Calculations on HoRbSeS (R3m) with r2SCAN+rVV10 yield a mean electron effective mass of 0.52 m_e.
Calculations on B6NP5 (Pmm2) (+3% biaxial strain in the (001) plane, other dimensions held) with r2SCAN+D4 yield a mean electron effective mass of 0.38 m_e.